{"formula": "hexagonal SnBr₂", "sg": "P6₃/m", "xc": "r²SCAN+rVV10", "rate of change of the band gap with pressure [meV/GPa]": -88.5, "calculated V(dE_g/dV) [eV]": 1.27, "calculated logarithmic volume derivative of the minimum direct bandgap [eV]": 1.27, "hydrostatic bulk modulus [GPa]": 14.4}
{"formula": "KSr6", "sg": "R-3", "case": "(14-50) surface", "xc": "DFT-r2SCAN", "surface energy per unit area [J/m2]": 0.29}
{"formula": "trigonal LiBaCu₂P₂", "sg": "P3̄m1", "xc": "DFT-r2SCAN", "unscreened free-carrier plasma energy ħω_p [eV]": 3.52, "smallest principal Drude plasma energy ħω_p [eV]": 2.96, "lowest plasmon energy ħω_pl [eV]": 12.77, "solar absorptivity of the opaque material [%]": 61, "visible light transmittance of a 10 nm film [%]": 57, "width of the hyperbolic region [eV]": 0.00}
{"formula": "L21 Cu₂TiAl", "xc": "DFT-r2SCAN", "modulus of elasticity in shear [GPa]": 67, "Young's modulus E [GPa]": 175}
{"formula": "trigonal Mg₂ZnP₂", "sg": "P3m1", "case": "Zn on the Mg site, 1a site (0, 0, 0), most favorable growth conditions for the defect", "xc": "r²SCAN with HSE06 band edges", "formation energy with the Fermi level at midgap [eV]": -0.01}
{"formula": "rhombohedral Bi₂MgTe₄", "sg": "R3̄m", "case": "conduction-band electrons", "xc": "r²SCAN+SOC", "remark": "The undoped crystal's own electrons and holes change the coefficient by 10 μV/K or more up to 10¹⁸ per cm³ at 300 K, up to 10¹⁹ at 600 K and up to 10¹⁹ at 900 K, and the second set's often at heavier doping and lower temperature too. Those values hang on the gap, and on giving electrons and holes the same relaxation time. r2SCAN usually makes a gap too narrow. HSE06 gives these bands a gap of 0.16 eV", "peak thermoelectric power factor per relaxation time at room temperature for a thermopower magnitude of 100 μV/K or more [×10¹⁰ W/(m K² s)]": 1.5, "peak thermoelectric power factor per relaxation time at 600 K for a thermopower magnitude of 100 μV/K or more [×10¹⁰ W/(m K² s)]": 4.8}
{"formula": "trigonal Ba₂Sr₃CaMg₂Si₄O₁₆", "sg": "P3m1", "xc": "DFT-r2SCAN", "remark": "has imaginary modes", "min. phonon freq. (imag. as negative) [cm^-1]": -136, "highest lattice vibrational frequency [cm^-1]": 1083, "highest zone-center longitudinal optical phonon frequency [cm^-1]": 1083}
{"formula": "tetragonal Zr₄RhIr", "sg": "I422", "xc": "DFT-r2SCAN", "unscreened free-carrier plasma energy ħω_p [eV]": 3.36, "smallest principal Drude plasma energy ħω_p [eV]": 3.30, "lowest plasmon energy ħω_pl [eV]": 15.43, "solar absorptivity of the opaque material [%]": 40, "visible light transmittance of a 10 nm film [%]": 19, "width of the hyperbolic region [eV]": 0.00}
{"formula": "monoclinic RhCu₂Sn", "sg": "C2/m", "xc": "MACE-MPA-0 (machine-learned potential)", "volume per atom [Å^3/atom]": 14.6}
{"formula": "a-Fe₅₉P₂₃Si₁₈", "xc": "DFT-r2SCAN", "remark": "a learned potential made the glass", "harmonic phonon specific heat at 500 K [J g⁻¹ K⁻¹]": 0.526, "harmonic phonon specific heat at 600 K [J g⁻¹ K⁻¹]": 0.534}
{"formula": "orthorhombic GeS(100)/corundum-type Cr₂O₃(0001) heterojunction", "xc": "r²SCAN+rVV10 with HSE06 band edges", "valence band lineup (GeS measured from Cr₂O₃) [eV]": 1.56, "conduction band lineup (GeS measured from Cr₂O₃) [eV]": -1.30}
{"formula": "K2Cr2AsSe6", "sg": "C2/m", "xc": "DFT-HSE06", "calculated E_gap [eV]": 0.59}